DFT results

Y4ScRh5 (P4/mmm) by r2SCAN => energy above the convex hull 18 meV atom⁻¹, cohesive energy Ec 5.67 eV atom⁻¹, Fermi-level density of states 0.41 per eV per atom, bare electronic specific heat coefficient γ 9.7 mJ/(mol K²), density ρ 7.90 g cm⁻³
Ca4Pt2In5 (#10) by r2SCAN => energy above the convex hull 116 meV atom⁻¹, cohesive energy Ec 3.55 eV atom⁻¹, Fermi-level density of states 0.47 per eV per atom, bare electronic specific heat coefficient γ 12.2 mJ/(mol K²), density ρ 6.65 g cm⁻³, DFT+SOC formation energy -0.653 eV atom⁻¹
Sc5Pt4Cu (P4/mmm) by r2SCAN => energy above the convex hull 27 meV atom⁻¹, cohesive energy Ec 5.78 eV atom⁻¹, Fermi-level density of states 0.54 per eV per atom, bare electronic specific heat coefficient γ 12.7 mJ/(mol K²), density ρ 10.11 g cm⁻³, DFT+SOC formation energy -1.090 eV atom⁻¹
Pd3PtCu2 (#65) by r2SCAN => energy above the convex hull 30 meV atom⁻¹, cohesive energy Ec 4.37 eV atom⁻¹, Fermi-level density of states 1.02 per eV per atom, bare electronic specific heat coefficient γ 14.46 mJ/(mol K²), density ρ 12.73 g cm⁻³, DFT+SOC formation energy -0.080 eV atom⁻¹
Sc3Mg5 (#229) by r2SCAN => energy above the convex hull 1 meV atom⁻¹, cohesive energy Ec 2.61 eV atom⁻¹, Fermi-level density of states 0.67 per eV per atom, bare electronic specific heat coefficient γ 12.64 mJ/(mol K²), density ρ 2.30 g cm⁻³
La2Cu4ZnGe3 (#115) by r2SCAN => energy above the convex hull 16 meV atom⁻¹, cohesive energy Ec 4.19 eV atom⁻¹, Fermi-level density of states 0.39 per eV per atom, bare electronic specific heat coefficient γ 9.3 mJ/(mol K²), density ρ 7.53 g cm⁻³
Y4PtPTe2 (#10) by r²SCAN+rVV10 => energy above the convex hull 74 meV atom⁻¹, cohesive energy Ec 5.59 eV atom⁻¹, Fermi-level density of states 0.56 per eV per atom, bare electronic specific heat coefficient γ 10.64 mJ/(mol K²), density ρ 6.59 g cm⁻³, DFT+SOC formation energy -1.580 eV atom⁻¹
Y2PdSe (#63) by r2SCAN => energy above the convex hull 15 meV atom⁻¹, cohesive energy Ec 5.18 eV atom⁻¹, Fermi-level density of states 0.60 per eV per atom, bare electronic specific heat coefficient γ 5.64 mJ/(mol K²), density ρ 6.45 g cm⁻³
Rh4InSb3 (#6) by r2SCAN => energy above the convex hull 0.0 meV atom⁻¹, cohesive energy Ec 4.51 eV atom⁻¹, Fermi-level density of states 0.19 per eV per atom, bare electronic specific heat coefficient γ 3.52 mJ/(mol K²), density ρ 9.95 g cm⁻³, DFT+SOC formation energy -0.529 eV atom⁻¹
NbAu (Cmme) by r2SCAN => energy above the convex hull 41 meV atom⁻¹, cohesive energy Ec 5.07 eV atom⁻¹, Fermi-level density of states 0.63 per eV per atom, bare electronic specific heat coefficient γ 2.98 mJ/(mol K²), density ρ 13.63 g cm⁻³, DFT+SOC formation energy -0.159 eV atom⁻¹
AcPO (#63) by r2SCAN => energy above the convex hull 33 meV atom⁻¹, cohesive energy Ec 5.76 eV atom⁻¹, Fermi-level density of states 0.19 per eV per atom, bare electronic specific heat coefficient γ 1.38 mJ/(mol K²), density ρ 7.26 g cm⁻³, DFT+SOC formation energy -2.505 eV atom⁻¹
MgGa2 (#194) by r2SCAN => energy above the convex hull 0.0 meV atom⁻¹, cohesive energy Ec 2.61 eV atom⁻¹, Fermi-level density of states 0.23 per eV per atom, bare electronic specific heat coefficient γ 1.65 mJ/(mol K²), density ρ 4.94 g cm⁻³
La3Cu4Si4 (#71) by r2SCAN => energy above the convex hull 93 meV atom⁻¹, cohesive energy Ec 4.75 eV atom⁻¹, Fermi-level density of states 0.29 per eV per atom, bare electronic specific heat coefficient γ 7.5 mJ/(mol K²), density ρ 6.18 g cm⁻³
Nb2VIr (Ama2) by r2SCAN => energy above the convex hull 49 meV atom⁻¹, cohesive energy Ec 6.63 eV atom⁻¹, Fermi-level density of states 0.56 per eV per atom, bare electronic specific heat coefficient γ 5.28 mJ/(mol K²), density ρ 11.18 g cm⁻³, DFT+SOC formation energy -0.474 eV atom⁻¹
Ni6InBi (#123) by r2SCAN => energy above the convex hull 130 meV atom⁻¹, cohesive energy Ec 4.00 eV atom⁻¹, Fermi-level density of states 0.56 per eV per atom, bare electronic specific heat coefficient γ 10.64 mJ/(mol K²), density ρ 10.75 g cm⁻³, DFT+SOC formation energy 0.098 eV atom⁻¹
La4RuZn (C2/c) by r2SCAN => energy above the convex hull 86 meV atom⁻¹, cohesive energy Ec 4.12 eV atom⁻¹, Fermi-level density of states 1.08 per eV per atom, bare electronic specific heat coefficient γ 15.30 mJ/(mol K²), density ρ 6.26 g cm⁻³
CaFe2B6 (#71) by r2SCAN => energy above the convex hull 43 meV atom⁻¹, cohesive energy Ec 5.75 eV atom⁻¹, Fermi-level density of states 0.17 per eV per atom, bare electronic specific heat coefficient γ 3.69 mJ/(mol K²), density ρ 4.49 g cm⁻³
La2CoSi (#11) by r2SCAN => energy above the convex hull 89 meV atom⁻¹, cohesive energy Ec 4.71 eV atom⁻¹, Fermi-level density of states 0.81 per eV per atom, bare electronic specific heat coefficient γ 7.60 mJ/(mol K²), density ρ 5.99 g cm⁻³
Pr2ErIn3Te6 (#12) by r²SCAN+rVV10 (remark: 4f levels left out) => energy above the convex hull 45 meV atom⁻¹, Fermi-level density of states 0.02 per eV per atom, bare electronic specific heat coefficient γ 0.6 mJ/(mol K²), density ρ 6.26 g cm⁻³, DFT+SOC formation energy -1.124 eV atom⁻¹
TlAg2Np3S8 (R3m) by r²SCAN+rVV10 => energy above the convex hull 97 meV atom⁻¹, cohesive energy Ec 4.62 eV atom⁻¹, Fermi-level density of states 0.22 per eV per atom, bare electronic specific heat coefficient γ 7.3 mJ/(mol K²), density ρ 6.65 g cm⁻³, DFT+SOC formation energy -1.176 eV atom⁻¹
Au8In3 (#12) by r2SCAN => energy above the convex hull 20 meV atom⁻¹, cohesive energy Ec 3.28 eV atom⁻¹, Fermi-level density of states 0.28 per eV per atom, bare electronic specific heat coefficient γ 7.3 mJ/(mol K²), density ρ 15.64 g cm⁻³, DFT+SOC formation energy -0.135 eV atom⁻¹
NbCoGa (#160) by r2SCAN => energy above the convex hull 111 meV atom⁻¹, cohesive energy Ec 4.93 eV atom⁻¹, Fermi-level density of states 0.25 per eV per atom, bare electronic specific heat coefficient γ 1.77 mJ/(mol K²), density ρ 8.35 g cm⁻³
Ba3Ca4Mg (P4/mmm) by r2SCAN => energy above the convex hull 34 meV atom⁻¹, cohesive energy Ec 2.01 eV atom⁻¹, Fermi-level density of states 0.80 per eV per atom, bare electronic specific heat coefficient γ 15.04 mJ/(mol K²), density ρ 2.55 g cm⁻³
LaMgRh (#62) by r2SCAN => energy above the convex hull 0.0 meV atom⁻¹, cohesive energy Ec 4.31 eV atom⁻¹, Fermi-level density of states 0.50 per eV per atom, bare electronic specific heat coefficient γ 3.57 mJ/(mol K²), density ρ 6.52 g cm⁻³